DFT results

minrecordite (CaZnC₂O₆) was studied in DFT (r2SCAN), where its cell volume V (hexagonal axes) equals 321.1 Å³ and its number of formula units Z equals 3.
Within CHGNet 0.3.0 (machine-learned potential), In2AlP2Sb (space group Imm2) is found to have a cell volume V of 324.1 Å³, a number of atoms in the cell of 12 and a volume per atom of 27.01 Å³.
Ag2Cu2TiS4 (space group I-42m) was studied in HISS, where its cell volume V equals 364.9 Å³ and its number of formula units Z equals 2.
hexagonal CdS was studied in MS-B86bl, where its cell volume V equals 104.2 Å³ and its number of atoms in the cell equals 4.
MgZn₃Se₄ (space group Pmn2₁, no. 31) was studied in DFT (r2SCAN), where its cell volume V equals 378.2 Å³ and its number of formula units Z equals 2.
RuCd2 (space group P4/mmm) was studied in DFT (LDA), where its cell volume V (Z = 1) equals 60.54 Å³.
Within PBE+D3(BJ), InGe₂TaTe₈ (space group Cm, no. 8) is found to have a cell volume V (Z = 2) of 676.4 Å³.
VCoSb (space group F-43m) was studied in DFT (r2SCAN), where its cell volume V (Z = 4) equals 196.3 Å³ and its volume per atom equals 16.36 Å³.
Within PET-OMat-S+D3(BJ) (machine-learned potential), Sr₂UCu₂S₅ (space group C2/m, no. 12) is found to have a cell volume V of 413.7 Å³ and a number of formula units Z of 2.
Within DFT-PBEsol, LuGdO₃ (space group P3m1, no. 156) is found to have a cell volume V of 65.15 Å³ and a number of atoms in the cell of 5.
Within DFT (LDA), GeBi₂Sb₂S₇ (space group P3m1, no. 156) is found to have a cell volume V (12 atoms) of 272.8 Å³.
Na₂CoPb₂ (space group I4₁/amd, no. 141) was studied in DFT-PBE, where its cell volume V equals 506.4 Å³ and its number of formula units Z equals 4.
WSeBr₄ (space group Cc, no. 9) was studied in r²SCAN+rVV10, where its cell volume V (24 atoms) equals 727.9 Å³.
Within DFT-PBEsol, ordered Hf₀.₅Ti₀.₅VN₂ (space group P2/m, no. 10) is found to have a cell volume V (8 atoms) of 75.38 Å³.
Ta₂Mo₃ (space group R3̄m, no. 166) was studied in DFT (r2SCAN), where its cell volume V (hexagonal axes, 15 atoms) equals 247.0 Å³.
Within HSEsol, PtNiCuRu (space group Pmmm, no. 47) is found to have a cell volume V (4 atoms) of 49.56 Å³.
NiSi (space group Pmmn, no. 59) was studied in DFT-PBEsol, where its cell volume V (Z = 2) equals 45.20 Å³ and its volume per atom equals 11.30 Å³.
SrAl (space group P6₃/mmc, no. 194) was studied in PBEsol+D3(BJ), where its cell volume V (8 atoms) equals 273.1 Å³.
ordered Rb₀.₇₅K₀.₂₅BF₄ (space group P2₁/m, no. 11) was studied in DFT (r2SCAN), where its cell volume V (48 atoms) equals 706.1 Å³.
InGaTe2 (space group P-6m2) was studied in PBE+D3, where its cell volume V equals 273.8 Å³ and its number of formula units Z equals 2.
Sr₂Au (space group I4/mcm, no. 140) was studied in SCAN, where its cell volume V (12 atoms) equals 423.1 Å³.
In₄Al₂N₃P₃ (space group Cm, no. 8) was studied in SevenNet-l3i5 (machine-learned potential), where its cell volume V equals 448.0 Å³, its number of formula units Z equals 2 and its volume per atom equals 18.67 Å³.
Within MACE-MPA-0 (a learned potential that was trained on PBE), at its own relaxed structure and not DFT's, HoPt₃ (space group Pm3̄m, no. 221) is found to have a cell volume V (4 atoms) of 70.20 Å³.
Hf₅C₄N (space group C2/m, no. 12) was studied in DFT (r2SCAN), where its cell volume V equals 246.5 Å³, its number of atoms in the cell equals 20 and its volume per atom equals 12.33 Å³.